Calculated properties

rhombohedral MnFeTi(PO4)3 in R3c | r2SCAN+U | net magnetic moment μ: 0.0 Bohr magnetons per atom
C6H12N2PdS4 in P-1, at 6 GPa | HSE06+BSE | lowest dipole-allowed exciton energy: 2.744 eV
(101) tetragonal TiAu2 surface in I4/mmm, terminated by a half-occupied layer of Ti, with Au beneath | r²SCAN | out-of-plane displacement of outer titanium atoms (positive away from the slab centre): -0.45 Å
tetragonal Mg5Pd4Al in P4/mmm | r²SCAN | V_zz at the Al nucleus: -0.04 ×10²¹ V/m² | quadrupole asymmetry parameter for aluminum: 0.00 | magnitude of the Al quadrupole coupling constant: 0.150 MHz | highest zero-field quadrupole resonance frequency of the Al nuclei: 0.045 MHz
hexagonal sodium bismuthide in P63/mmc | r2SCAN+rVV10 | B/G ratio: 1.52 | longitudinal sound velocity v_L: 3.11 km/s | transverse sound velocity: 1.84 km/s | average elastic wave velocity v_m: 2.04 km/s | Debye temperature: 195 K | amorphous limit of the lattice thermal conductivity: 0.39 W m-1 K-1
tetragonal SrIrPtGa2 in P4/nmm | r²SCAN | N(E_F): 0.39 per eV per atom
Sb19Ge13Te68 glass | r2SCAN with HSE06's shift (remark: a learned potential made the glass) | refractive index n at λ = 1550 nm: 4.697
rhombohedral Y8AuSe4S3 in R-3m | r²SCAN | E_F-referenced center of mass of the occupied S 3p partial DOS: -5.46 eV
tetragonal La2Pt3GaGe4 in P-4m2 | r²SCAN | density: 10.3 g/cm^3
Y3GaO in Pm-3m | BEEF-vdW | lowest optical phonon frequency at Γ (imaginary shown as negative): 106.6 cm-1
RuO4 in P-43n, no spin | r2SCAN+rVV10 | ΔE_f: -0.7 eV atom⁻¹; vs expt.: RuO4 (phase not stated): formation enthalpy = -239.3 kJ/mol
hexagonal CaY2Ga6 in P6/mmm | r²SCAN | Ca-3d N(E_F) per eV per Ca atom: 0.37 | Y-4d N(E_F) per eV per Y atom: 0.72 | Ga-4s N(E_F) per eV per Ga atom: 0.019 | Ga-4p N(E_F) per eV per Ga atom: 0.22
triclinic K2B4O7 (potassium tetraborate) in P-1 | r²SCAN | atomization energy per atom: 6.10 eV atom⁻¹
orthorhombic Ag2GeO3 (silver metagermanate) in Cmc21 | r²SCAN (remark: without LO-TO splitting) | highest Γ-point phonon frequency: 797 cm-1
Zn7Ga3 in C2/m | r²SCAN | elastic constant C11: 68.4 GPa | elastic constant C12: 59.5 GPa | elastic constant C13: 57.0 GPa | elastic constant C22: 102 GPa | elastic constant C23: 38.8 GPa | elastic constant C33: 231 GPa
(010) monoclinic SnGe3Se3Te surface in Cm, film thickness 10.1 Å | rSCAN (remark: doubtful: it includes the strain energy of another functional's geometry) | surface energy per unit area: 0.3 J/m²